Computed values

Compound  Space group  Theory  Result
HgPd10Zn  C2/m, No. 12  r2SCAN+D3(BJ)-ATM+SOC  cell volume 360.8 Å³; number of formula units Z 2
NTi2  Cmcm, No. 63  MACE-MPA-0 (machine-learned potential)  cell volume (Z = 4) 148.3 Å³; volume per atom 12.35 Å³
skutterudite As3Ni  -  r²SCAN  cell volume (Z = 8) 579.2 Å³
BiKSe2  Fdd2, No. 43  r2SCAN+rVV10  cell volume 1013 Å³; number of atoms in the cell 32; volume per atom 31.66 Å³